Calculated properties

Compound & Space group & Method & Result \\
\hline
mercury oxide HgO & P6$_3$mc, hexagonal & PW91 & cell volume V (4 atoms) 73.86 Å³ \\
Y2SiWO8 & I-4 & MACE-MPA-0 (machine-learned potential) & cell volume V 290.2 Å³; number of atoms in the cell 24 \\
MgRu & P4/mmm & r2SCAN & cell volume V (Z = 1) 31.40 Å³; volume per atom 15.70 Å³ \\
CsMoO$_3$(IO$_3$) & Pna2$_1$, orthorhombic & r2SCAN & cell volume V (Z = 4) 618.8 Å³; volume per atom 17.19 Å³ \\
molybdenum arsenide MoAs & Cmcm, orthorhombic & PBEsol & cell volume V 371.7 Å³; number of atoms in the cell 24; volume per atom 15.49 Å³ \\
Pt-Al compound Pt$_3$Al & R$\bar{3}$m, rhombohedral & PET-OMat-S (machine-learned potential) & cell volume V (hexagonal axes, 12 atoms) 180.4 Å³ \\
PbSnSeTe & P2/m & r2SCAN & cell volume V (Z = 2) 249.2 Å³; volume per atom 31.16 Å³ \\
sodium bismuth technetium oxide NaBiTc$_2$O$_6$ & R32, rhombohedral & SCAN & cell volume V (hexagonal axes) 352.5 Å³; number of formula units Z 3 \\